Simulation summary

We ran r2SCAN+rVV10 on the (100) facet of Bi5Nb3O15 [Pnc2, no. 30] (terminated by a half-occupied layer of Bi, with O beneath and, on the other side, terminated by a half-occupied layer of Bi, with 2 O beneath) and found that its azimuthally averaged mean surface stress (tensile > 0) is 1.2 N/m.